Computed values

## monoclinic Br₆CCsLa₃ [C2/m]
r2SCAN+rVV10 results
energy above the ground-state hull: 0.0 meV atom⁻¹
E_coh per atom: 4.70 eV/atom
mass density: 4.71 g cm⁻³